Formula & Symmetry & Theory & Electrons per atom (filled shells, La 5d) & Band centre from the Fermi level (filled shells, La 5d) [eV] & Electrons per atom (filled shells, La 4f) & Band centre from the Fermi level (filled shells, La 4f) [eV] & Electrons per atom (filled shells, Y 4d) & Band centre from the Fermi level (filled shells, Y 4d) [eV] \\
\hline
La3MgY & C2/m & r2SCAN & 2.5 & -0.96 & 0.1 & -0.62 & 2.0 & -0.90 \\